According to r2SCAN+rVV10, molybdenum sulfide selenide (No. 187) (for T = 300 K) has a κ_lat of 47 W/m-K, a phonon thermal conductivity of the isotopically pure crystal of 54 W/m-K, a κL at 100 nm grain size of 20 W/m-K, a phonon thermal diffusivity Dph of 25 mm²/s, a CV per unit volume of 1.89 MJ/(m³ K) and a heat-capacity-weighted anharmonic linewidth (% of frequency) of 0.25. According to r2SCAN, Ba2Y3Si2O8F5 (No. 32) has an electron effective mass mn* (density of states) of 0.58 m_0, an effective density of states for electrons at T = 300 K of 1.1e+19 cm⁻³, a splitting between the lowest and second-lowest conduction bands of 0.47 eV, a mh* of 7.5 m_0, a hole DOS mass mdh of 11 m_0 and an effective density of states at the valence band edge at 300 K of 9.3e+20 cm⁻³. At the r2SCAN+rVV10 level, Na2LaInCl6 (R3) shows an electron effective mass mn* (density of states) of 33 m_0, an effective density of states for electrons at T = 300 K of 4.9e+21 cm⁻³, a splitting between the lowest and second-lowest conduction bands of 0.01 eV, a mh* of 6.4 m_0, a hole DOS mass mdh of 7.7 m_0 and an effective density of states at the valence band edge at 300 K of 5.4e+20 cm⁻³. According to r2SCAN, Pd12AlSb3 (No. 123) has a reflectance at 450 nm of 63 %, a reflectance at 550 nm of 65 %, a reflectance at 633 nm of 64 % and a reflectance at 650 nm of 64 %.